Calculated properties

Li2RuF6 (space group P42/mnm) by DFT (r2SCAN) → nearest neighbours (Ru–F) 1.89 Å, nearest neighbours (Li–F) 1.98 Å
La2OS2 (space group P21/c), holes by r²SCAN with spin–orbit coupling → Seebeck coefficient at 600 K (doping 1e+18 per cm³) 671 μV/K, Seebeck coefficient at 600 K (doping 1e+19 per cm³) 473 μV/K, Seebeck coefficient at 600 K (doping 1e+20 per cm³) 276 μV/K, Seebeck coefficient at 600 K (doping 1e+21 per cm³) 93 μV/K
Li2Ca3Cl8 (lithium calcium chloride) (space group Cmce) by r²SCAN+rVV10 → electron density of states mass 1.8 m_e, effective density of conduction states at 300 K 6.1e+19 per cm³, distance to the next conduction band 0.00 eV, hole mass 3.0 m_e, hole density of states mass 7.8 m_e, effective density of valence states at 300 K 5.5e+20 per cm³
amorphous 75ZrO2·25Bi2O3 by r²SCAN+rVV10 (remark: a learned potential made the glass) → harmonic heat capacity (500 K) 0.381 J/(g K), harmonic heat capacity (600 K) 0.391 J/(g K)
Ti3InO (space group Pm-3m) by HISS → density of states within about 0.4 eV of the Fermi level 0.304 states/eV per atom, spin polarisation near the Fermi level 79.06 %, largest spin moment on one atom 1.178 μB
La3Te (lanthanum telluride) (space group Pnma) by r²SCAN+rVV10 → magnetisation 0.020 T, spin polarisation at Fermi level 9 %
Fe3B2O6 (space group Pnnm) by r²SCAN+U → distance to the next valence band of its spin 0.24 eV
intermetallic Sc3IrZn2 (space group P4/mmm) by DFT-LDA → volume 16.6 Å³ per atom
RbTlS4 (rubidium thallium sulfide) (space group P4/nbm) by r²SCAN+rVV10 → energy of formation -0.50 eV per atom
ferroelectric Al2BaO4 by DFT (r2SCAN) → isochoric specific heat at 298 K 0.483 J/(g K)
Ba2Si (space group Pnma), C on Si's site, in the growth that favours it most by r²SCAN with HSE06 band edges (remark: further charges may be stable) → formation energy with Fermi level at valence band top (charge +3) 1.54 eV, formation energy with Fermi level at valence band top (charge +2) 1.20 eV, formation energy with Fermi level at valence band top (charge +1) 1.32 eV
Sc2Zn15In2 (space group R-3m) by DFT (r2SCAN) → states at the Fermi level per eV per atom of its element (Sc 3d) 0.78, states at the Fermi level per eV per atom of its element (Zn 3d) 0.006, states at the Fermi level per eV per atom of its element (In 5s) 0.035, states at the Fermi level per eV per atom of its element (In 5p) 0.17
NaNbS6 (sodium niobium sulfide) (space group Cc) by DFT (r2SCAN) → isochoric specific heat at 298 K 0.570 J/(g K)
Cd2MgS2Te (space group Imm2) by PET-OMAD-S (machine-learned potential) → volume 27.0 Å³ per atom
ZnGePAs (space group Cc) by DFT (PBEsol) (remark: without LO-TO splitting) → top optical phonon 369 cm⁻¹
Y3AgO6 (yttrium silver oxide) (space group P2/m) by DFT-LDA (remark: doubtful: it includes the strain energy of another functional's geometry) → energy of formation -3.04 eV per atom
Mn2BiTe (space group P-6m2) by DFT (r2SCAN) → largest atomic moment 4.27 μB, magnetisation 0.00 T, size of the spin polarisation at Fermi level 0.00 %, lead of parallel spins over the best other order -14 meV per magnetic atom
Hf6Al2N (space group Fm-3m) by DFT (r2SCAN) → elastic constant (C11) 168 GPa, elastic constant (C12) 122 GPa, elastic constant (C44) 81.4 GPa
Tm2Co3Si5 (thulium cobalt silicide) (space group C2/c) by DFT (r2SCAN) → elongation of the equilibrium shape 1.15, flatness of the equilibrium shape 1.059, share of the equilibrium shape on its main form of face 20 %, mean surface energy of the equilibrium shape 1.76 J/m², formation energy of a 5 nm particle -0.528 eV per atom, sphericity of the equilibrium shape 0.94
Ge5Si7As2 (space group P3m1) by r²SCAN+D4 → energy of formation 0.00 eV per atom
AgZn3InS5 (silver zinc indium sulfide) (space group P1), point defect Va_Ag, Wyckoff position 1a (0, 0, 0) by hybrid DFT (HSE06) (remark: further charges may be stable) → transition level above valence band (0/-1) 0.12 eV, transition level below conduction band (0/-1) 2.29 eV
Fe6Ga (space group R-3m) by DFT (r2SCAN) → unscreened plasma energy of free electrons 5.45 eV, least unscreened plasma energy over polarisations 5.07 eV, lowest plasmon 16.36 eV, plasmonic quality −ε1/ε2 at 633 nm 0.18, sunlight absorbed by an opaque piece 38 %, daylight through a 10 nm film 26 %
VRbOBr4 (space group C2) by r²SCAN+rVV10 shifted to the HSE06 gap → computed onset above band gap 0.02 eV, onset of direct absorption at 10 per μm 2.19 eV, efficiency of an ideal solar cell 0.5 μm thick by direct absorption 22.8 %
C10H16O10Zn (space group P-1), p-type carriers by r²SCAN with spin–orbit coupling (remark: The holes are so heavy that they may hop rather than move in bands, which the calculation assumes) → Seebeck coefficient at 600 K (doping 1e+18 per cm³) 727 μV/K, Seebeck coefficient at 600 K (doping 1e+19 per cm³) 528 μV/K, Seebeck coefficient at 600 K (doping 1e+20 per cm³) 330 μV/K, Seebeck coefficient at 600 K (doping 1e+21 per cm³) 126 μV/K